First-principles data

crystal  symmetry  functional  unit-cell volume [Å³]  number of formula units Z
CaMg$_2$AsBi  P3m1, no. 156  DFT (LDA)  127.4  1